Task: estimate the r2SCAN and r2SCAN+rVV10 result for Ba2SnS4 in Ama2.
Answer: static dielectric constant κ 10.5

Task: estimate the r2SCAN+rVV10 result for orthorhombic BaZnMnTe₃ in Cmcm, No. 63.
Answer: bulk modulus 37 GPa

Task: estimate the r2SCAN result for rhombohedral Ba₂Pd₆ZnSi in R3̄m, No. 166.
Answer: E_form -0.61 eV/atom

Q: What does r2SCAN give for InAlSb2 in P-4m2?
A: The electronic contribution to the dielectric constant from r2SCAN is 12.15.

Task: estimate the r2SCAN+rVV10 result for Pm-3m LuPd(100) on I41/amd TiO2(112) (remark: this method failed a lab check: work of separation).
Answer: work of interfacial separation 2.60 J m⁻²

Task: estimate the optB88-vdW result for MgScPt4Ge2 in Amm2.
Answer: electronic density of states near the Fermi level (within about 0.2 eV) 0.330 states/eV per atom

Task: estimate the r2SCAN result for rhombohedral La₂CaSnO₆ in R3̄, No. 148.
Answer: elastic stiffness constant C33 173.3 GPa, elastic stiffness constant C44 48.12 GPa, νH 0.285, longitudinal sound velocity vl (polycrystalline) 5.532 km/s, transverse sound velocity vt of the polycrystalline aggregate 3.033 km/s and Debye temperature (elastic) 412.5 K

Q: What does r2SCAN give for monoclinic Sr₂Zn₃Al in Cm, No. 8 (remark: metallic, and in good metals electrons carry most of the heat)?
A: The electronic thermal conductivity at room temperature from the Wiedemann–Franz law (PBEsol) is 18 W/mK, the K/G is 1.78, the longitudinal wave velocity is 3.89 km/s, the transverse sound velocity is 2.21 km/s, the average sound velocity is 2.45 km/s, the θD is 253 K and the lower limit of lattice thermal conductivity is 0.55 W/mK.

Q: What does HSE06+D3(BJ) give for dehydroxylated pyrophyllite (Al₂Si₄O₁₁) in P1̄, No. 2 (+2.25% equibiaxial strain in (001), other strain components zero)?
A: The minimum optical phonon frequency ω_min at the Γ point (imaginary modes negative) is 93.26 cm^-1.

Task: estimate the HSE06 result for LiSrAl3N4 in P-1.
Answer: E_form -1.24 eV/atom

Q: What does r2SCAN give for monoclinic ordered Hg₀.₂Zn₀.₈S₀.₄Te₀.₆ in Cm, No. 8?
A: The unit-cell parameter a is 13.93 angstrom, the unit-cell edge length b is 4.170 angstrom and the c lattice constant is 10.25 angstrom.

Q: What does r2SCAN+U give for rhombohedral Sr₂FePdO₆ in R3̄, No. 148 (at T = 300 K) (remark: These force constants put the top of the spectrum at 605 cm⁻¹, where frozen waves give 657, so the fit is doubtful)?
A: The phonon frequency below which 50% of the heat is carried for a grain size of 100 nm is 94 cm^-1 and the phonon frequency below which 90% of the heat is carried for a grain size of 100 nm is 298 cm^-1.

Task: estimate the r2SCAN+rVV10 with HSE06 band edges result for the V_O defect in rhombohedral dilead trioxide in R3̄, No. 148 (in equilibrium with the host's decomposition products) (remark: further charges may be stable).
Answer: defect formation energy at mid-gap 1.69 eV

Task: estimate the HSE06 with spin–orbit coupling result for Al0.0625Ga0.9375N/Al0.75Ga0.25N on AlN(0001) (remark: this method failed a lab check: barrier for holes).
Answer: barrier height for holes going from Al₀.₀₆₂₅Ga₀.₉₃₇₅N to Al₀.₇₅Ga₀.₂₅N 0.712 eV

Task: estimate the r2SCAN+rVV10 shifted to the HSE06 gap result for Cs4HgP2S8 in P-1.
Answer: long-wavelength limit of the optical refractive index n∞ 2.04, high-frequency dielectric constant ε∞ 4.18, n(589 nm) 2.12, birefringence in the long-wavelength limit 0.170, birefringence value (Δn) at λ = 589 nm 0.207 and Abbe number Vd 18

Q: What does r2SCAN with spin–orbit coupling give for holes in K2CuCl3 in Pnma (remark: The holes are so heavy that they may hop rather than move in bands, which the calculation assumes)?
A: The thermoelectric power (TEP) at 900 K with doping of 1e+18 per cubic centimetre is 853 uV/K, the thermoelectric power (TEP) at 900 K with doping of 1e+19 per cubic centimetre is 654 uV/K, the thermoelectric power (TEP) at 900 K with doping of 1e+20 per cubic centimetre is 456 uV/K and the thermoelectric power (TEP) at 900 K with doping of 1e+21 per cubic centimetre is 259 uV/K.

Q: What does r2SCAN give for rhombohedral Mg₂ZrSnO₆ in R3, No. 146?
A: The Fröhlich polaron constant α of conduction electrons is 1.79, the binding energy of the electron polaron is 147 meV, the polaronic electron mass is 0.72 m_0 and the averaged LO-phonon energy ELO is 80 meV.

Task: estimate the r2SCAN+rVV10 result for Te substituting for I (4-fold site) in RbMnI3 in P-1 (1 in 18).
Answer: net magnetic moment of the simulation cell (spin only) 1 Bohr magnetons and largest local magnetic moment (spin contribution) 4.485 Bohr magnetons

Task: estimate the LDA result for trigonal HfVSe₂Te₂ in P3m1, No. 156 (at 1.5 GPa).
Answer: electronic density of states near the Fermi level (within about 0.2 eV) 0.540 states/eV per atom, spin polarization near the Fermi level 61.99 % and largest local magnetic moment (spin contribution) 1.428 Bohr magnetons

Q: What does r2SCAN give for tetragonal PdCuIn₄ in I422, No. 97?
A: The bulk modulus is 84 GPa.

Q: What does MACE-MPA-0 (machine-learned potential) give for orthorhombic RhIn₂ in Cmc2₁, No. 36 (uniaxial strain ε = -3% along [001])?
A: The minimum optical phonon frequency ω_min at the Γ point (imaginary modes negative) is 33.21 cm^-1.

Q: What does SG4 give for InAl2N3 in P-3m1 (+1.6% uniaxial strain along [11-20])?
A: The average volume per atom is 9.8 A^3/atom.

Q: What does r2SCAN give for Ni4Pd2Pt3 in C2/m?
A: The principal EFG component Vzz at the Pd site is -1.24 ×10²¹ V/m², the ηQ(Pd) is 0.46, the Pd NQCC (absolute value) is 19.7 MHz and the highest Pd NQR frequency is 5.70 MHz.

Task: estimate the r2SCAN with HSE06 band edges result for the Al_Be defect in monoclinic LiBeN in P2₁/c, No. 14 (Δμ at the growth limit of lowest defect ΔHf).
Answer: E_f(q = +1, EF = E_VBM) -0.92 eV, E_f(q = 0, EF = E_VBM) 2.01 eV and E_f(q = -1, EF = E_VBM) 5.44 eV

Q: What does r2SCAN+rVV10 and r2SCAN give for monoclinic Sr₂CaMgSe₄ in P2/m, No. 10?
A: The hole Fröhlich coupling constant is 1.94, the h⁺ polaron binding energy is 59 meV, the m* (hole polaron) is 0.82 m_0 and the averaged LO-phonon energy ELO is 29 meV.

Task: estimate the r2SCAN result for monoclinic dilithium hexafluorozirconate in C2/c, No. 15 (remark: without LO-TO splitting).
Answer: highest-frequency Γ mode without LO–TO splitting 589 cm^-1

Task: estimate the PBEsol+D3(BJ) result for tetragonal ordered Mg₀.₅Zn₀.₅KH₂F in I4/mmm, No. 139 (remark: doubtful: the cell and its end members may not have kept one structure).
Answer: MgK₂ZnF₆–MgK₂ZnH₆ mixing energy (Fm3̄m endmembers as reference) -0.525 meV/atom

Q: What does r2SCAN give for tetragonal CaNiCuSi₂ in I4̄m2, No. 119?
A: The density of electronic states at εF is 0.48 per eV per atom.

Task: estimate the r2SCAN result for monoclinic ordered Cs₀.₄Na₀.₆H in C2/m, No. 12.
Answer: hole mass along the b-axis 3.1 m_0, hole mass 4° off the c-axis 3.3 m_0 and hole effective mass at 4 degrees from the direction perpendicular to the bc plane 9.2 m_0

Q: What does r2SCAN+rVV10 give for hexagonal SrPdTe in P6₃/mmc, No. 194?
A: The hydrostatic pressure coefficient of the energy gap is 38.4 meV/GPa, the theoretical bandgap volume deformation potential αV is -2.19 eV, the theoretical volume deformation potential of the minimum direct band gap is -2.19 eV and the B is 57.0 GPa.

Task: estimate the PBEsol result for the (101) face of tetragonal ordered Ta₀.₂Nb₀.₈Ru in P4/m, No. 83 (film 11.2 angstroms in thickness).
Answer: E_surf 2.78 J m⁻²

Q: What does r2SCAN+rVV10 with HSE06 band edges give for Te on Al's site in BaGaAlTe4 in P4/nbm?
A: The number of unpaired electrons in the +1 charge state is 0.00, the number of unpaired electrons in the 0 charge state is 1 and the number of unpaired electrons in the -1 charge state is 0.00.